Calculated properties

- Sr2Ni2In5Sn (C2): r²SCAN mean distance from Sn to its nearest neighbour 2.538 Å, mean distance from In to its nearest neighbour 2.550 Å